{"formula": "LiCa2Zn2P3", "sg": "P63/mmc", "xc": "r2SCAN", "ΔE(VB1–VB2) [eV]": 0.00}
{"formula": "tetragonal V5GaSn2", "sg": "I4/mcm", "xc": "r2SCAN", "average Bader charge of V [e]": 0.64, "average Bader charge of Ga [e]": -0.92, "average Bader charge of Sn [e]": -1.13}
{"formula": "Ca2Ir4GaGe3", "sg": "P-4m2", "xc": "r2SCAN", "elastic modulus c11 [GPa]": 203, "elastic modulus c12 [GPa]": 107, "elastic modulus c13 [GPa]": 125, "elastic modulus c33 [GPa]": 208, "elastic modulus c44 [GPa]": 43.0, "elastic modulus c66 [GPa]": 63.0}
{"formula": "tetragonal LiSrN", "sg": "P4_2/mmc", "case": "valence-band holes", "xc": "HSE06+SOC", "Seebeck coefficient (1e+18 cm⁻³ doping, 900 K) [uV/K]": 686, "Seebeck coefficient (1e+19 cm⁻³ doping, 900 K) [uV/K]": 525, "Seebeck coefficient (1e+20 cm⁻³ doping, 900 K) [uV/K]": 330, "Seebeck coefficient (1e+21 cm⁻³ doping, 900 K) [uV/K]": 159}
{"formula": "orthorhombic CaInGaBi", "sg": "Pmmm", "xc": "r2SCAN+rVV10", "elastic modulus c11 [GPa]": 68.8, "elastic modulus c12 [GPa]": 36.4, "elastic modulus c13 [GPa]": 29.8, "elastic modulus c22 [GPa]": 66.3, "elastic modulus c23 [GPa]": 33.9, "elastic modulus c33 [GPa]": 58.1}
{"formula": "tetragonal Tl3BeCl5", "sg": "I4/mcm", "xc": "r2SCAN+rVV10", "hull distance [meV/atom]": 0.0, "cohesive energy of the solid [eV atom⁻¹]": 3.37, "D_calc [g cm⁻³]": 5.65, "formation enthalpy with spin-orbit coupling [eV atom⁻¹]": -1.360}
{"formula": "tetragonal cesium azide(100) surface", "xc": "r2SCAN+rVV10", "surface energy [J m-2]": 0.3}
{"formula": "Zr3Pd4As4", "sg": "Pm", "xc": "HSE06+SOC", "intrinsic Seebeck coefficient along the direction of highest electrical conductivity at 300 K [uV/K]": 2, "intrinsic Seebeck coefficient along the direction of highest electrical conductivity at 600 K [uV/K]": 6, "intrinsic Seebeck coefficient along the direction of highest electrical conductivity at 900 K [uV/K]": 14, "Seebeck coeff. (intrinsic, 2nd most conductive direction, 300 K) [uV/K]": -4, "Seebeck coeff. (intrinsic, 2nd most conductive direction, 600 K) [uV/K]": -9, "Seebeck coeff. (intrinsic, 2nd most conductive direction, 900 K) [uV/K]": -13}
{"formula": "a-Si–H (92 at.% Si and 8 at.% H, 2.414 g/cm3)", "xc": "r2SCAN+rVV10", "remark": "a learned potential made the glass", "Cahill-Watson-Pohl minimum thermal conductivity at T = 300 K [W/m-K]": 1.1, "high-temperature amorphous limit of thermal conductivity (Cahill–Pohl) [W/m-K]": 1.4, "longitudinal sound velocity v_l [km s⁻¹]": 7.84, "transverse acoustic velocity [km s⁻¹]": 4.39}
{"formula": "triclinic BaTeF6", "sg": "P-1", "xc": "r2SCAN+rVV10", "G [GPa]": 17, "E [GPa]": 45}
{"formula": "hexagonal SrNiAs", "sg": "P6_3/mmc", "xc": "r2SCAN", "Ni 3d orbital occupancy per atom": 9.0, "DOS-weighted average of E − E_F over occupied Ni 3d states [eV]": -1.40, "As 4s orbital occupancy per atom": 1.7, "DOS-weighted average of E − E_F over occupied As 4s states [eV]": -10.92, "As 4p orbital occupancy per atom": 4.4, "DOS-weighted average of E − E_F over occupied As 4p states [eV]": -2.95}
{"formula": "hexagonal Sc4SnBiN2", "sg": "P-6m2", "xc": "r2SCAN", "Drude plasma frequency [eV]": 4.35, "rms Fermi velocity ⟨v_F²⟩^(1/2) [×10⁵ m/s]": 4.96, "resistivity–mean free path product (ρλ) [×10⁻¹⁶ Ω m²]": 14.5, "plasma frequency along the direction where it is lowest [eV]": 1.86, "maximum plasma frequency [eV]": 5.16, "resistivity–mean free path product along the best axis [×10⁻¹⁶ Ω m²]": 10.6}
{"formula": "TaNbAs2", "sg": "Imm2", "case": "-2.4% biaxial strain in the (001) plane", "xc": "PBEsol", "min. optical phonon freq. at Γ (imag. as negative) [cm-1]": 135.8}
{"formula": "a-Zr0.53La0.47O1.765", "xc": "r2SCAN+rVV10", "remark": "a learned potential made the glass", "Born effective charge averaged over La atoms [e]": 4.20, "Born effective charge averaged over O atoms [e]": -2.61, "Born effective charge averaged over Zr atoms [e]": 4.96}
{"formula": "tetragonal Zr2IrGa2", "sg": "P4/mnc", "xc": "r2SCAN", "Zr 4d orbital occupancy per atom": 3.0, "DOS-weighted average of E − E_F over occupied Zr 4d states [eV]": -2.27, "Ir 5d orbital occupancy per atom": 7.9, "DOS-weighted average of E − E_F over occupied Ir 5d states [eV]": -2.87, "Ga 4s orbital occupancy per atom": 1.1, "DOS-weighted average of E − E_F over occupied Ga 4s states [eV]": -7.18}
{"formula": "monoclinic Ag2CdSiSe2S2", "sg": "C2", "case": "diffusion of interstitial Ag, ion charge: 1, path: the easiest", "xc": "r2SCAN on a learned potential's paths", "activation barrier for hopping [eV]": 0.10}
{"formula": "tetragonal strontium copper tungstate", "sg": "I4/mmm", "xc": "r2SCAN", "J_s [T]": 0.094}
{"formula": "film of Fe(110) on matlockite-structured BiOCl(001)", "xc": "r2SCAN+rVV10 with HSE06 band edges", "n-type SBH [eV]": -0.15}
{"formula": "hexagonal TiNi3Ge2", "sg": "P6_3/mmc", "case": "-2.4% uniaxial strain along [0001], other dimensions held", "xc": "r2SCAN", "D(E) averaged from about 0.4 eV below to about 0.4 eV above E_F [states/eV per atom]": 0.652, "strain energy [meV/atom]": 6.541, "uniaxial stress (+ tensile, − compressive) [GPa]": -7.053}
{"formula": "triclinic ScAu8Ga2", "sg": "P-1", "xc": "r2SCAN", "Sc 3d orbital occupancy per atom": 1.9, "DOS-weighted average of E − E_F over occupied Sc 3d states [eV]": -2.94, "Au 5d orbital occupancy per atom": 9.7, "DOS-weighted average of E − E_F over occupied Au 5d states [eV]": -4.92, "Ga 4s orbital occupancy per atom": 1.4, "DOS-weighted average of E − E_F over occupied Ga 4s states [eV]": -6.77}
{"formula": "rhombohedral LaMgAg4In2", "sg": "R-3m", "xc": "r2SCAN", "principal EFG component V_zz at the La site [×10²¹ V/m²]": -0.85, "EFG asymmetry parameter η at the La site": 0.00, "La quadrupolar coupling constant C_Q (absolute value) [MHz]": 4.23, "La NQR frequency ν_NQR (highest line) [MHz]": 0.906, "principal EFG component V_zz at the Mg site [×10²¹ V/m²]": 0.44, "EFG asymmetry parameter η at the Mg site": 0.00}
{"formula": "rhombohedral zinc hexafluorogermanate(01-12) surface", "sg": "R-3", "case": "terminated by F over 2 F, from the bulk band edges", "xc": "HSE06", "surface EA [eV]": 4.8}
{"formula": "tetragonal zircon BVO(110) surface", "sg": "I4_1/amd", "case": "terminated by 2 O over BiV, from the bulk band edges", "xc": "HSE06", "VBM depth below vacuum [eV]": 8.3}
{"formula": "orthorhombic palladium tetrafluoride", "sg": "Fdd2", "case": "valence-band holes", "xc": "r2SCAN+SOC", "remark": "The undoped crystal's own electrons and holes change the coefficient by 10 μV/K or more up to 10¹⁹ per cm³ at 900 K, and the second set's often at heavier doping and lower temperature too. Those values hang on the gap, and on giving electrons and holes the same relaxation time. r2SCAN usually makes a gap too narrow. HSE06 gives these bands a gap of 2.97 eV; The holes are so heavy that they may hop rather than move in bands, which the calculation assumes", "Seebeck coefficient (1e+18 cm⁻³ doping, 900 K) [uV/K]": 183, "Seebeck coefficient (1e+19 cm⁻³ doping, 900 K) [uV/K]": 653, "Seebeck coefficient (1e+20 cm⁻³ doping, 900 K) [uV/K]": 483, "Seebeck coefficient (1e+21 cm⁻³ doping, 900 K) [uV/K]": 285}
{"formula": "orthorhombic potassium gallium hydride", "sg": "Pnma", "xc": "HSE06", "theoretical lowest direct bandgap [eV]": 6.36}
{"formula": "monoclinic Ru2O5", "sg": "C2/c", "xc": "r2SCAN", "mean Bader atomic volume of ruthenium [Å^3]": 9.8, "mean Bader atomic volume of oxygen [Å^3]": 10.9}
{"formula": "cubic ordered Ga0.875Al0.125P", "sg": "F-43m", "case": "O_{P} center, site 16e at 0.38 0.38 0.38", "xc": "r2SCAN with HSE06 band edges", "(+/0) level relative to the valence band maximum [eV]": 1.17, "(+/0) level's depth below the conduction band minimum [eV]": 1.10, "(0/−) level relative to the valence band maximum [eV]": 1.50, "(0/−) level's depth below the conduction band minimum [eV]": 0.77}
{"formula": "orthorhombic Sc3MgAg", "sg": "Cmcm", "xc": "r2SCAN", "density of electronic states at ε_F [per eV per atom]": 0.72}
{"formula": "orthorhombic magnesium germanium nitride", "xc": "Boltzmann equation in r2SCAN", "off-diagonal fraction κ_OD/κ_L at 300 K (BTE, r2SCAN) [%]": 0.40, "ratio of maximum to minimum directional lattice thermal conductivity at 300 K from the Boltzmann transport equation with the r2SCAN functional": 1.08, "smallest principal value of the lattice thermal conductivity tensor at 300 K from the Boltzmann transport equation with r²SCAN [W/m-K]": 62.58, "average frequency-normalised phonon broadening at 300 K at the r2SCAN level [%]": 0.4, "average lattice thermal conductivity at 300 K (r2SCAN) [W/m-K]": 65.4}
{"formula": "triclinic zinc metavanadate", "sg": "P-1", "case": "at 600 K", "xc": "r2SCAN", "Λ_median of heat-carrying phonons [nm]": 7.2, "median group velocity v_g of the heat carriers [km s⁻¹]": 3.1, "τ_median of heat-conducting phonons [ps]": 2.3}
{"formula": "tetragonal Nb2TiMo", "sg": "P4/mmm", "xc": "r2SCAN", "unit-cell parameter a [angstrom]": 3.213, "length of lattice vector c [angstrom]": 6.627, "D_calc [g cm⁻³]": 7.999, "average nearest-neighbor distance ⟨d_NN⟩ [angstrom]": 2.787, "shortest Ti nearest-neighbour distance [angstrom]": 2.865, "first-shell Ti bond distance (max.) [angstrom]": 3.313}
{"formula": "pseudowollastonite-type barium germanate", "case": "K_{Ba} center, site 4c at 0.25 0.25 0", "xc": "r2SCAN with HSE06 band edges", "remark": "further charges may be stable", "(0/−) level relative to the valence band maximum [eV]": 1.52, "(0/−) level's depth below the conduction band minimum [eV]": 3.89}